DFT results

Nb₅Pd (space group Cmmm, no. 65), +1% isotropic strain within the (010) plane / DFT-r2SCAN / longest distance from Nb to its first shell of neighbours 3.354 Å / strain normal to the (010) plane -1.016 %
Nb₂Pd₄InGa (space group Pmmm, no. 47) / DFT-r2SCAN / longest distance from Nb to its first shell of neighbours 2.927 Å
TaNb₄Mo (space group Cmmm, no. 65), uniaxial strain ε = +2% along [100] / DFT-r2SCAN / longest distance from Nb to its first shell of neighbours 3.330 Å / mean transverse strain -0.648 %